We ran r2SCAN+rVV10 on tungstenite (WS<sub>2</sub>) (P6<sub>3</sub>/mmc) and found that its mean onsite force constant of the tungsten atoms is 446 N/m and its mean onsite force constant of the sulfur atoms is 228 N/m. When LaRh3B2 (P6/mmm) is calculated with DFT (r2SCAN), the mean onsite force constant of the lanthanum atoms is 100 N/m, the mean onsite force constant of the rhodium atoms is 172 N/m and the mean onsite force constant of the boron atoms is 119 N/m. When MgCr5Se8 (F-43m) is calculated with DFT (r2SCAN), the mean onsite force constant of the magnesium atoms is 99 N/m, the mean onsite force constant of the chromium atoms is 141 N/m and the mean onsite force constant of the selenium atoms is 119 N/m. We ran DFT (r2SCAN) on MgPtO<sub>3</sub> (R3c) and found that its mean onsite force constant of the magnesium atoms is 188 N/m, its mean onsite force constant of the platinum atoms is 610 N/m and its mean onsite force constant of the oxygen atoms is 250 N/m. When SrLaAlO<sub>4</sub> (I4mm) is calculated with DFT (r2SCAN), the mean onsite force constant of the strontium atoms is 153 N/m, the mean onsite force constant of the lanthanum atoms is 209 N/m, the mean onsite force constant of the aluminum atoms is 299 N/m and the mean onsite force constant of the oxygen atoms is 176 N/m. We ran DFT (r2SCAN) on O3-type NaVS<sub>2</sub> and found that its mean onsite force constant of the sodium atoms is 41 N/m, its mean onsite force constant of the vanadium atoms is 123 N/m and its mean onsite force constant of the sulfur atoms is 115 N/m. When Sr2Pt3O8 (R-3m) is calculated with DFT (r2SCAN), the mean onsite force constant of the strontium atoms is 146 N/m, the mean onsite force constant of the platinum atoms is 644 N/m and the mean onsite force constant of the oxygen atoms is 232 N/m. When FeGaSbO<sub>6</sub> (C2/c) is calculated with r2SCAN+U, the mean onsite force constant of the iron atoms is 184 N/m, the mean onsite force constant of the gallium atoms is 261 N/m, the mean onsite force constant of the antimony atoms is 525 N/m and the mean onsite force constant of the oxygen atoms is 215 N/m.